Calculated properties

1. Fm-3m CaF2(110) deposited on Pnma SrRuO3(100): r²SCAN+rVV10 (remark: an idealized interface; this method failed its lab check) relaxed-ion inverse interface capacitance 3.4 m²/F, added EOT (electronic + ionic response) 1.2 Å
2. P31c Si3N4(10-10) on Fm-3m Pd(110): r²SCAN+rVV10 (remark: an idealized interface; this method failed its lab check) relaxed-ion inverse interface capacitance -2.1 m²/F, added EOT (electronic + ionic response) -0.7 Å